First-principles data

[PBEsol] CdO (P63/mmc): unit cell volume = 61.16 Å³, number of formula units Z = 2, volume per atom = 15.29 Å³